Calculated properties

Crystal, Space group, Theory, Result
PbTe (lead(II) telluride), P63/mmc, HSE06, unit cell volume (Z = 2) 140.7 Å³
Ti3Mo2Co, P4/mmm, EAM (force field), unit cell volume (6 atoms) 95.08 Å³
K5NaSe3, P-62m, PBE, unit cell volume 339.4 Å³; number of formula units Z 1; volume per atom 37.71 Å³
KCu2VO4, I-42m, HSE06, unit cell volume (Z = 2) 210.1 Å³; volume per atom 13.13 Å³
CaSb, P63/mmc, MACE-MPA-0 (machine-learned potential), unit cell volume 132.6 Å³; number of formula units Z 2
NbAl, Cmcm, r2SCAN, unit cell volume 134.8 Å³; number of formula units Z 4
Si2STe3, Cm, LDA, unit cell volume 364.8 Å³; number of formula units Z 2
Ga4NAs3, Cm, vdW-DF-C09, unit cell volume (16 atoms) 320.3 Å³
Al2SSe2, Cm, LAK, unit cell volume 249.0 Å³; number of formula units Z 2
Ba6CeO8, Fm-3m, r2SCAN, unit cell volume 1301 Å³; number of atoms in the cell 60; volume per atom 21.69 Å³
Mg4Hf4Cu3AgIn4, P-43m, PET-MAD-S 1.6 (machine-learned potential), unit cell volume (Z = 1) 302.7 Å³; volume per atom 18.92 Å³
Sc2BiTe, R-3m, r2SCAN, unit cell volume (hexagonal axes) 316.1 Å³; number of formula units Z 3